Calculated properties

With r²SCAN, we obtain for TaLiS<sub>3</sub> (space group #8) a ρ of 4.64 g/cm³, a decomposition energy (negative if stable) of -6 meV/atom and an atomisation energy per atom of 4.90 eV atom⁻¹.
Calculations on Heusler MnCo<sub>2</sub>Ge with GGA-PBE yield a ρ of 8.66 g/cm³, a decomposition energy (negative if stable) of -46 meV/atom, an atomisation energy per atom of 4.65 eV atom⁻¹ and a D(E<sub>F</sub>) of 0.33 per eV per atom.
Calculations on Be<sub>2</sub>Pt<sub>3</sub>Ca (space group #191) with r²SCAN yield a ρ of 11.89 g/cm³, an atomisation energy per atom of 5.39 eV atom⁻¹ and a D(E<sub>F</sub>) of 0.28 per eV per atom.
Calculations on polonium dioxide (PoO<sub>2</sub>) (space group #164) with r²SCAN+D4 yield a ρ of 8.37 g/cm³ and a decomposition energy (negative if stable) of 369 meV/atom. When PoO2 (cubic, Fm-3m) is measured, the density is 8.9 g/cm³ (298 K).
Calculations on GaCuV (space group #63) (no spin) with r²SCAN yield a ρ of 7.85 g/cm³, an atomisation energy per atom of 3.92 eV atom⁻¹ and a D(E<sub>F</sub>) of 0.415 per eV per atom.
With r²SCAN, we obtain for Fe3AlO6 (space group Pc) a ρ of 4.74 g/cm³ and an atomisation energy per atom of 5.52 eV atom⁻¹.
Calculations on NbTl<sub>2</sub>KTe<sub>4</sub> (space group #121) with r²SCAN+rVV10 yield a ρ of 6.05 g/cm³, a decomposition energy (negative if stable) of 15 meV/atom and an atomisation energy per atom of 3.38 eV atom⁻¹.
With r²SCAN+rVV10, we obtain for Cu<sub>3</sub>MgO<sub>6</sub>H<sub>6</sub>Cl<sub>2</sub> (space group #166) a ρ of 3.48 g/cm³, a decomposition energy (negative if stable) of -19 meV/atom and an atomisation energy per atom of 3.90 eV atom⁻¹.
With r²SCAN, we obtain for AlIr<sub>2</sub>La<sub>2</sub> (space group #64) a ρ of 10.25 g/cm³, a decomposition energy (negative if stable) of 31 meV/atom, an atomisation energy per atom of 5.99 eV atom⁻¹ and a D(E<sub>F</sub>) of 0.79 per eV per atom.
With r²SCAN+rVV10, we obtain for ordered LiSn<sub>0.5</sub>Si<sub>0.5</sub>S<sub>2</sub> (space group #121) a ρ of 3.06 g/cm³, a decomposition energy (negative if stable) of 25 meV/atom and an atomisation energy per atom of 3.99 eV atom⁻¹.
Calculations on SnPtCa (space group #62) with r²SCAN yield a ρ of 8.76 g/cm³, a decomposition energy (negative if stable) of -89 meV/atom, an atomisation energy per atom of 4.66 eV atom⁻¹ and a D(E<sub>F</sub>) of 0.37 per eV per atom.
Calculations on NbTeSe (space group #156) with r²SCAN+D4 yield a ρ of 6.69 g/cm³, a decomposition energy (negative if stable) of 50 meV/atom and a D(E<sub>F</sub>) of 0.72 per eV per atom.
With r²SCAN, we obtain for ReAlO<sub>4</sub> (space group #12) a ρ of 7.90 g/cm³, a decomposition energy (negative if stable) of 2 meV/atom, an atomisation energy per atom of 6.13 eV atom⁻¹ and a D(E<sub>F</sub>) of 0.17 per eV per atom.
Calculations on lead(II) oxide (PbO) (space group #57) with GGA-PBE yield a ρ of 8.27 g/cm³, a decomposition energy (negative if stable) of 17 meV/atom and an atomisation energy per atom of 4.11 eV atom⁻¹. In experiments on it, the density is 9.71 g/cm³ (orthorhombic) and the cohesive energy is 3.4134 eV per atom (yellow, 0 K).
Calculations on CdRuLuH<sub>6</sub> (space group #216) with GGA-PBEsol yield a ρ of 8.36 g/cm³ and a D(E<sub>F</sub>) of 0.39 per eV per atom.
With r²SCAN, we obtain for lithium barium fluoride (LiBaF<sub>3</sub>) (space group #194) a ρ of 5.27 g/cm³ and an atomisation energy per atom of 5.02 eV atom⁻¹. In experiments on LiBaF3 (Pm-3m), the density is 5.2 g/cm³.
With r²SCAN+rVV10, we obtain for rock-salt tin monoselenide (space group #225) a ρ of 6.12 g/cm³, a decomposition energy (negative if stable) of 42 meV/atom, an atomisation energy per atom of 3.52 eV atom⁻¹ and a D(E<sub>F</sub>) of 0.01 per eV per atom. Measurements on SnSe (Pnma) find a density of 6.18 g/cm³ (theoretical (fully dense) density) and a cohesive energy of 619 kJ/mol, or 3.21 eV per atom (heats of formation).
With r²SCAN, we obtain for RbF·2H2O (space group Fmm2) a ρ of 2.63 g/cm³, a decomposition energy (negative if stable) of 15 meV/atom and an atomisation energy per atom of 3.58 eV atom⁻¹.
With r²SCAN, we obtain for TbTl<sub>4</sub>Te<sub>5</sub> (space group #166) a ρ of 7.86 g/cm³, a decomposition energy (negative if stable) of 58 meV/atom and a D(E<sub>F</sub>) of 0.38 per eV per atom.
Calculations on CrRb<sub>2</sub>I<sub>2</sub>Cl<sub>2</sub> (space group #64) with r²SCAN+rVV10 yield a ρ of 3.93 g/cm³, a decomposition energy (negative if stable) of -25 meV/atom and an atomisation energy per atom of 3.21 eV atom⁻¹.
Calculations on wurtzite indium phosphide (space group #186) with r²SCAN yield a ρ of 4.70 g/cm³ and a decomposition energy (negative if stable) of -279 meV/atom. As measured, InP (F-43m) has a density of 4.78 g/cm³ (single crystal, 298 K).
Calculations on TcRe (space group #51) with r²SCAN yield a ρ of 16.32 g/cm³, a decomposition energy (negative if stable) of 6 meV/atom, an atomisation energy per atom of 6.90 eV atom⁻¹ and a D(E<sub>F</sub>) of 0.83 per eV per atom.
Calculations on RuTl2 (space group Fddd) with GGA-PBEsol yield a ρ of 13.92 g/cm³, a mean distance to the closest neighbouring atom of 2.757 Å, a unit-cell parameter a of 5.758 Å, a unit cell dimension b of 9.160 Å, a c-axis lattice parameter of 9.224 Å and an average distance from the Tl site to its 10 nearest neighbors of 3.075 Å.
With r²SCAN+rVV10, we obtain for BiSbTe (space group P4/nmm) a ρ of 7.55 g/cm³, a decomposition energy (negative if stable) of 70 meV/atom, an atomisation energy per atom of 2.70 eV atom⁻¹ and a D(E<sub>F</sub>) of 0.18 per eV per atom.